crystal & space group & system & functional & result \\
\hline
rhombohedral As$_{3}$AuBa$_{3}$Pt$_{2}$ & R32, No. 155 & - & HSE06 & density of states within about 0.4 eV of the Fermi level 0.272 states/eV per atom; shear modulus (Hill average) 29.04 GPa; Young's modulus (Hill average) 76.05 GPa; highest zone-centre vibration of the computed cell 208.2 cm⁻¹; Poisson's ratio (Hill average) 0.310; longitudinal speed of sound in a polycrystal 3.517 km/s \\
triclinic BrCl$_{3}$I$_{8}$ & P1, No. 1 & - & r²SCAN+D3(BJ) & hole mass (harmonic mean over directions) 2.343 m_e; highest zone-centre vibration of the computed cell 313.2 cm⁻¹; energy of mixing from I2Br and I2Cl in the P1 structure 4.065 meV/atom \\
Fm-3m LiCl(100) on Pnma SrSnO3(010) & - & - & r²SCAN+rVV10 with HSE06 band edges & valence offset (film less substrate) -0.420 eV; conduction offset (film less substrate) 3.90 eV \\
tetragonal AlCo$_{2}$Cu$_{2}$Ti$_{2}$Zn & P-4m2, No. 115 & on the lattice of Ti2Ir2Co2ZnAl & r²SCAN+rVV10 & density of states within about 0.2 eV of the Fermi level 0.900 states/eV per atom \\